Calculated properties

Compound	Space group	System	Method	Calculated band gap [eV]
cubic Cs₂NaZnF₆	Fm-3m	pressurized to 16 GPa	r²SCAN	0.00
cubic BSb	-	geometry optimized with r2SCAN	G0W0@r2SCAN, plus r2SCAN's shift by spin-orbit coupling	1.22
cubic PtAu₃Ga₈	Pm-3m	-	r²SCAN	0.00
orthorhombic FeTaO₄	F222	-	PBEsol	1.03
HgP2	P-3m1	-	HSE06	0.14
orthorhombic NbW₂Mo₉	Immm	+1.5% (010) biaxial strain, out-of-plane dimension fixed	HISS	0.00
cubic NaSrCoH₆	F-43m	-	B3PW91	4.58
monoclinic RbKPbS₂	C2/m	-	HSE06	1.60
chalcopyrite BeSnAs2	I-42d	-	HSE06	1.34
tetragonal Mg₆RhAg	I4/mmm	-	r2SCAN+rVV10	0.00
orthorhombic MnAl₂Ge(001) surface	Cmcm	11.8 Å slab	HSE06	0.00
monoclinic BaScF₅	C2/c	-	HSE06	8.39